Computed values

formula; space group; functional; remark; total magnetic moment per formula unit [μB]
Li2AuSn; #216; DFT-PBEsol; -; 0.00
YbMgAg; #62; DFT (r2SCAN); -; 0.00
Tc2BeB2; #127; DFT (r2SCAN); -; 0.00
SrMn2Bi2; #164; hybrid DFT (HSE06); -; 0.00
MnIr3Al2; #164; r2SCAN+rVV10; other calculations of this phase find no net moment; 4.25
Be2SiC2; #73; r2SCAN+rVV10; -; 0.00
Ca5Sb3; #193; r2SCAN+rVV10; -; 0.94
CaMg2TeO6; #146; DFT (r2SCAN); -; 0.00
K3(NO2)2I; #12; DFT (r2SCAN); -; 0.00
V2Mn2O5F7; #5; PBE+U; another spin order may be lower; 6.99
Eu3Pd2Sn2; #57; DFT (r2SCAN); -; 0.00
BiInTeSe2; P3m1; HSE06+D3; -; 0.00
Rh6NiPt; #65; DFT (r2SCAN); "doubtful; another spin order may be lower"; 2.44
U3Ru2RhSn3; #174; DFT (r2SCAN); another spin order may be lower; 6.14
Co3Ni; Pmmn; hybrid DFT (HSE06); -; 6.22
MnFePtNi; Pmmm; revPBE; not the ground state; 6.28
LiEuGaS3; #63; DFT (r2SCAN); the magnetic order is undecided; 7.00
EuMn(CO3)2; R-3; r2SCAN+U; -; 2.0
LiNdMg4Pt3; #38; DFT-PBEsol; 4f moments left out; 0.00
BSBr; #19; r2SCAN+rVV10; -; 0.00
rock-salt EuO; -; BLYP; -; 6.95
Au3Ga4Al2; #164; DFT (r2SCAN); -; 0.00
BiCoMn2O6; #29; r2SCAN+U+rVV10; -; 4.0
Co3GeTe4; #121; DFT (r2SCAN); another spin order may be lower; 7.03